Task: estimate the PBE result for YbWO4 in I41/amd.
Answer: net magnetic moment 0.00 μB per formula unit